- Pb3(XeF2)11(PF6)6 (C2/m): r2SCAN+rVV10 hole effective mass along a 3.6 m0, effective mass of holes in the b direction 5.7 m0, hole effective mass perpendicular to the ab plane 45 m0